Computed values

According to r2SCAN+rVV10, a-Hf₀.₅₅Ba₀.₃₉La₀.₀₆O₁.₅₈ (remark: a learned potential made the glass; this method failed its lab check; its conductivities tend to be low) has a kAF (T = 300 K) of 0.591 W/mK and a heat diffusivity at 300 K of 0.288 mm²/s.
According to r2SCAN+rVV10, amorphous aluminum oxynitride (N/(N+O) = 0.43) (remark: a learned potential made the glass; this method failed its lab check; its conductivities tend to be low) has a kAF (T = 300 K) of 1.60 W/mK and a heat diffusivity at 300 K of 0.669 mm²/s.
At the r2SCAN+rVV10 level, a-Zn₀.₆₂Ge₀.₃In₀.₀₈O₁.₃₄ (remark: a learned potential made the glass; this method failed its lab check; its conductivities tend to be low) shows a kAF (T = 300 K) of 0.684 W/mK and a heat diffusivity at 300 K of 0.272 mm²/s.
At the r2SCAN+rVV10 level, a-Te₀.₅S₀.₃₅Si₀.₁₅ (remark: a learned potential made the glass; the alloy has partly unmixed; this method failed its lab check; its conductivities tend to be low) shows a kAF (T = 300 K) of 0.138 W/mK and a heat diffusivity at 300 K of 0.118 mm²/s.
According to r2SCAN+rVV10, amorphous Zn49In39Al12 oxide (remark: a learned potential made the glass; this method failed its lab check; its conductivities tend to be low) has a kAF (T = 300 K) of 0.731 W/mK and a heat diffusivity at 300 K of 0.287 mm²/s.
At the r2SCAN+rVV10 level, amorphous Hf70Al30 oxynitride with 32% N (remark: a learned potential made the glass; this method failed its lab check; its conductivities tend to be low) shows a kAF (T = 300 K) of 0.808 W/mK and a heat diffusivity at 300 K of 0.325 mm²/s.